First-principles data

r2SCAN+D3 run on Te₄₁.₉S₂₉.₁Ge₂₀Sb₉ glass (remark: a learned potential made the glass) finished: computed gap without tail states = 1.259 eV
HSE06 run on amorphous As9Si7Se84 (remark: a learned potential made the glass) finished: computed gap without tail states = 2.328 eV